DFT results

Compound  Space group  Functional  Calculated band gap [eV]
rhombohedral CsNbO3  No. 160  vdW-DF-cx  2.7